compound & symmetry & theory & remark & result \\
\hline
SrCu$_2$S$_2$ & No. 139 & r2SCAN & - & unit cell volume 178.0 Å³; number of atoms in the cell 10; volume per atom 17.80 Å³ \\
MgSO4 & I-4 & HISS & - & unit-cell volume 215.7 Å³; number of atoms in the cell 12 \\
ScGa$_2$AlO$_6$ & No. 8 & SevenNet-0+D3(BJ) (machine-learned potential) & - & unit-cell volume 209.3 Å³; number of atoms in the cell 20; volume per atom 10.47 Å³ \\
Si$_5$C$_3$ & No. 215 & non-SCC DFTB+LJ (tight binding) & - & volume of the conventional unit cell 128.7 Å³; number of atoms in the cell 8 \\
Cs2LiAlCl6 & Fm-3m & PBEsol & - & unit-cell volume 992.0 Å³; number of formula units Z 4 \\
Cd2SnGeAs4 & C2 & PBEsol & - & unit cell volume (16 atoms) 424.6 Å³; volume per atom 26.54 Å³ \\
La2Rh2Pb & P4/mbm & r2SCAN & - & unit cell volume 237.3 Å³; number of atoms in the cell 10 \\
RbSiTe2 & I-42m & r2SCAN & - & volume of the conventional unit cell (32 atoms) 1551 Å³ \\
Co$_2$NiAl$_2$ & No. 160 & HSE06 & doubtful & unit cell volume (hexagonal axes, Z = 3) 185.1 Å³ \\
In$_2$Ga$_2$AlAs$_5$ & No. 119 & PET-OMAD-S (machine-learned potential) & - & conventional cell volume 497.3 Å³; number of formula units Z 2 \\
orthorhombic BeSiN2 & Pna21 & r2SCANh & - & unit-cell volume (Z = 4) 132.5 Å³ \\
Ti$_3$O$_4$ & No. 12 & r2SCAN+U & - & conventional cell volume 306.0 Å³; number of atoms in the cell 28; volume per atom 10.93 Å³ \\
Na$_2$TeO$_4$ & No. 55 & HSE06 & - & cell volume V (Z = 2) 175.6 Å³ \\
ScAg$_2$BiS$_4$ & No. 10 & r2SCAN & - & unit cell volume (8 atoms) 167.3 Å³ \\
HgGeF$_6$ & No. 148 & LDA & - & conventional cell volume (hexagonal axes, Z = 3) 302.7 Å³ \\
chalcopyrite CuTlSe$_2$ & - & r2SCAN & - & conventional cell volume (16 atoms) 411.1 Å³ \\